DFT results

At the AK13 level, BaNiO2 (Cmcm) (+2.4% equibiaxial strain in (100)) shows a calculated smallest direct gap of 1.117 eV.
According to r2SCAN, the inner-shell 2p electrons of P atoms in MnPS3 (C2/m) (reference: CoP, in space group 62) has a binding energy with respect to the top of the valence band of 130.92 eV, a shift in binding energy of 1.42 eV, an initial-state contribution to the core-level shift of 0.46 eV and a relaxation contribution to the binding energy shift of 0.96 eV.
At the r²SCAN+rVV10 level, La3S2Te2 (C2/m) shows an interband ε2 at 3 eV of 3.9 and an interband ε2 at 5 eV of 7.4.
According to r2SCAN, CSc20Si12 (P2/m) has an elastic stiffness constant C44 of 84.1 GPa, an elastic stiffness constant C55 of 71.7 GPa, an elastic stiffness constant C66 of 72.2 GPa, an elastic stiffness constant C15 of 0.0 GPa, an elastic stiffness constant C25 of 0.9 GPa and an elastic stiffness constant C35 of -0.2 GPa.
At the r2SCAN level, MgSb3Zn3 (R-3) shows a density of states at the Fermi level of 0.29 per eV per atom.
According to r²SCAN+U, Ba3Fe2O8Zr (P-3m1) has a mean local plus induced spin moment per Fe atom of 5 μB.
At the r2SCAN level, CoNbRh (Cmcm) shows a Bader volume averaged over Nb sites of 12.8 Å³, a Bader volume averaged over Co sites of 11.9 Å³ and a Bader volume averaged over Rh sites of 17.0 Å³.
According to r2SCAN, epsilon-NTi2 has a density of states N(E) averaged over approximately EF ± 0.4 eV of 0.467 states/eV per atom and a maximum zone-centre phonon frequency ω_max of the modelled cell of 642.9 1/cm.
According to r²SCAN, with faces that a learned potential relaxed and DFT didn't, AgCr3O8 (C2/m) has a 5 nm particle formation energy from slabs optimized with a machine learning potential rather than DFT of -1.688 eV atom⁻¹.
At the r²SCAN+rVV10 level, C6H14Mn2N2O10P2 (P2_1/c) shows a Mn NQCC (absolute value) of 23.8 MHz, a highest NQR transition frequency for Mn of 6.62 MHz, an electric field gradient (EFG) Vzz at phosphorus nuclei of -1.33 ×10²¹ V/m² and a quadrupole asymmetry parameter for phosphorus of 0.96.
At the r²SCAN+rVV10 level, a TiTc(100) [Pm-3m]/SiO2(001) [I-42d] stack shows a minimum interfacial distance of 2.00 Å and an interfacial dipole energy of -2.88 eV.
At the HSE06 level, ClLaO7Pb6 (C2/m) shows a high-frequency relative permittivity of 5.10, a refr. index of 2.26, a birefringence Δn of 0.080, an optical reflectivity at photon energies below Eg of 0.149 and an electronic polarizability of 42.3 Å³ per formula unit.
According to r2SCAN, B4MnTaW2 (Pmm2) has a 450 nm reflectance of 48 %, a 550 nm reflectance of 51 %, a 633 nm reflectance of 54 % and a 650 nm reflectance of 55 %.
According to r²SCAN+U, Mg3Fe4V6O24 (P-1) has a bulk modulus B0 of 97 GPa.
At the vdW-DF3-opt2 level, Al at the Ge position (site 5 of 7) in C5Ge7 (Cm) (1/21 substitution) shows a density of states N(E) averaged over approximately EF ± 0.4 eV of 0.115 states/eV per atom.
According to HSE06, Ba24O40Sn7Ti (I-4m2) has a cell volume per atom of 18.4 Å^3/atom.